Simulation summary

We ran r2SCAN on PtNi6Fe [P4/mmm] and found that its average volume per atom is 11.4 Å³/atom.

We ran r2SCAN on SnPd6Sr2P [R-3m] and found that its elastic stiffness constant C11 is 128 GPa, its elastic stiffness constant C12 is 65.5 GPa, its elastic stiffness constant C13 is 80.1 GPa, its elastic stiffness constant C33 is 107 GPa, its elastic stiffness constant C44 is 24.3 GPa and its elastic stiffness constant C14 is -15.2 GPa.

We ran r2SCAN on AgNbHf [P4/nmm] and found that its shear modulus is 53.7 GPa, its E-modulus is 143 GPa, its Poisson ratio (ν) is 0.33, its density is 11.1 g/cc, its hydrostatic bulk modulus is 138 GPa and its AU is 0.14.

When In2NaCl3 [Immm] is calculated with HISS+SOC, the calculated minimum vertical band gap is 2.526 eV.

We ran r2SCAN on Mn3CrMoSc [P63mc] and found that its formation energy is 0.03 eV atom⁻¹.

We ran r2SCAN on ScMnGa2 [Cmcm] and found that its orbital-resolved DOS at EF for Sc 3d (eV⁻¹ per Sc atom) is 0.69, its orbital-resolved DOS at EF for Mn 3d (eV⁻¹ per Mn atom) is 0.72, its orbital-resolved DOS at EF for Ga 4s (eV⁻¹ per Ga atom) is 0.019 and its orbital-resolved DOS at EF for Ga 4p (eV⁻¹ per Ga atom) is 0.22.

We ran r2SCAN+rVV10 with HSE06 band edges on a PtSeS/PtTeSe van der Waals heterostructure (remark: this method failed a lab check: barrier for holes) and found that its VBM of PtTeSe relative to PtSeS is 0.978 eV.

We ran r2SCAN+rVV10 on Au3YS3 [Fddd] and found that its average volume per atom is 22.3 Å³/atom.

When AlPd5Ge [P4/mmm] (keeping the Pd5SnGe lattice) is calculated with r2SCAN, the calculated band-gap energy is 0.00 eV.

We ran r2SCAN on Al3Pd2Sc3Si [P-62m] and found that its formation energy is -0.75 eV atom⁻¹.

When AlSc2Ge2 [C2/m] is calculated with r2SCAN, the real part of the dielectric constant at a wavelength of 633 nm is 2.6 and the imaginary relative permittivity (2nk) at 633 nm is 21.

When In3Ni2 [P-3m1] is calculated with PBEsol, the softest optical mode frequency at q = 0 (negative if unstable) is 111.2 cm⁻¹, the basal-plane resistivity due to electron-phonon scattering at 300 K is 6.366 micro-ohm cm, the e-ph resistivity at 300 K (I ∥ c) is 9.449 micro-ohm cm, the e-ph coupling constant is 0.158 and the mean free path le of conduction electrons at 300 K is 21.06 nm.

We ran r2SCAN on InZn2Mg6 [Immm] and found that its Im ε_inter at ħω = 3 eV is 5.5 and its Im ε_inter at ħω = 5 eV is 1.2.

When Zn5Mo [Cmmm] is calculated with r2SCAN, the electric field gradient Vzz at Mo is -1.28 ×10²¹ V/m², the asymmetry parameter of the electric field gradient at Mo is 0.41, the modulus of the molybdenum nuclear quadrupole coupling e²Qq/h is 0.682 MHz and the Mo NQR frequency ν_NQR (highest line) is 0.198 MHz.

We ran MACE-MPA-0+D3(BJ) (machine-learned potential) on LiC2N3 [Cmcm] and found that its softest optical mode frequency at q = 0 (negative if unstable) is 46.29 cm⁻¹.

When Cu3Co3Se8 [R-3m] is calculated with r2SCAN, the shear modulus is 32.6 GPa, the E-modulus is 87.8 GPa, the Poisson ratio (ν) is 0.35, the density is 6.57 g/cc, the hydrostatic bulk modulus is 94.6 GPa and the AU is 0.06.

When a MoTeS/MgPSe3 van der Waals heterostructure is calculated with r2SCAN+rVV10 with HSE06 band edges, the CBM of MoTeS relative to MgPSe3 is -1.15 eV.

When TiAl2CaO6 [C2/c] is calculated with r2SCAN, the conduction-band effective mass is 25.00 m_e.

We ran r2SCAN on Ir15Fe4V [P4/mmm] and found that its DOS(EF) (with SOC) is 0.88 per eV per atom and its SOC-corrected cohesive energy is 6.13 eV atom⁻¹.

We ran r2SCAN on AlGa2Ag3Se6 [I-4] (remark: signs depend on the cell's orientation) and found that its r41^ion is 1.13 pm/V, its r63^ion is 0.84 pm/V, its r13^ion is 0.04 pm/V and its r51^ion is 0.07 pm/V.

We ran r2SCAN+rVV10 on MnTiTe4 [P-3m1] (pressurized to 0.5 GPa) and found that its average volume per atom is 26.6 Å³/atom.

When ZnFeP2O7 [P-1] is calculated with r2SCAN+U, the number of 2p electrons per oxygen atom in filled states is 5.0 and the occupied O 2p band center relative to the valence band maximum is -4.55 eV.

When RuMgP [P-62m] is calculated with r2SCAN, the real part of the dielectric constant at a wavelength of 633 nm is 6.7 and the imaginary relative permittivity (2nk) at 633 nm is 15.

When selenium at the nitrogen position in Ga4NP2As [Pm] (substituted fraction x = 1/4) is calculated with PET-OMAD-S (machine-learned potential), the substitution energy E_sub is -1.12 eV.